r2SCAN+rVV10 and r2SCAN gives GaMgAgSe3 (Cm) a Fröhlich coupling constant α for electrons of 0.373, a polaronic binding energy of a conduction electron of 12 meV, an electron polaron mass of 0.16 mₑ, an αh of 1.07, a polaron binding energy for holes of 35 meV and a polaron effective mass mp* (holes) of 1.2 mₑ. r2SCAN+rVV10 and r2SCAN predicts that ZnKAs (P6_3/mmc) has a Fröhlich coupling constant α for electrons of 0.322, a polaronic binding energy of a conduction electron of 7.4 meV, an electron polaron mass of 0.094 mₑ, an αh of 0.644 and a polaron binding energy for holes of 15 meV. r2SCAN gives MgPdTeO6 (P-31c) a Fröhlich coupling constant α for electrons of 2.38, a polaronic binding energy of a conduction electron of 157 meV, an αh of 3.36, a polaron binding energy for holes of 232 meV and an effective LO phonon energy ħω_LO of 64 meV. r2SCAN gives BaZn2(BO3)2 (P212121) a Fröhlich coupling constant α for electrons of 3.25, a polaronic binding energy of a conduction electron of 139 meV, an electron polaron mass of 0.95 mₑ and an effective LO phonon energy ħω_LO of 41 meV. r2SCAN gives CsNb(PO4)2 (C2/m) a Fröhlich coupling constant α for electrons of 5.19, a polaronic binding energy of a conduction electron of 345 meV, an αh of 9.51 and an effective LO phonon energy ħω_LO of 66 meV. r2SCAN gives Ag2Ba2TeSeF2 (P4mm) a Fröhlich coupling constant α for electrons of 1.60, a polaronic binding energy of a conduction electron of 39 meV, an electron polaron mass of 0.43 mₑ, an αh of 3.10 and a polaron binding energy for holes of 80 meV. r2SCAN gives Nb2Sr4O9 (P6_3/m) a Fröhlich coupling constant α for electrons of 6.27 and an effective LO phonon energy ħω_LO of 49 meV. r2SCAN gives SrZnSnP2O8 (P-1) a Fröhlich coupling constant α for electrons of 7.93, an αh of 10.2 and an effective LO phonon energy ħω_LO of 47 meV.